Y3ScP4 in Cmmm, #65 | r2SCAN meta-GGA | imaginary part of the interband dielectric function at 3 eV: 9.7 | imaginary part of the interband dielectric function at 5 eV: 7.8
Cu2TeSe in R3m, #160 | r2SCAN meta-GGA (remark: metallic, and in good metals electrons carry most of the heat) | K/G: 7.88 | longitudinal acoustic velocity: 3.59 km/s | transverse sound velocity: 1.18 km/s | average acoustic velocity: 1.35 km/s | T_Debye: 142 K | minimum lattice thermal conductivity κ_min: 0.42 W/m-K
BiOI (001) covered by Ta2Si (101) | r2SCAN+rVV10 | minimum atom–atom distance between film and substrate: 2.84 angstrom | potential step due to the interface dipole: -0.167 eV
Tl2S3 (thallium(III) sulfide) in P3m1, #156, (11-20) facet | r2SCAN meta-GGA | surface energy γ: 0.35 J m⁻²